ZnNi5Fe2 (space group I4/mmm) was studied in optPBE-vdW, where its net moment equals 7.20 μB/formula unit.